Sc6MnCo2 (space group Immm) / r2SCAN / ΔE_hull: 46 meV/atom / cohesion energy: 4.20 eV per atom / density of states at the Fermi level: 0.90 per eV per atom / bare electronic specific heat coefficient γ: 19.08 mJ/(mol K²) / mass density: 4.12 g/cm^3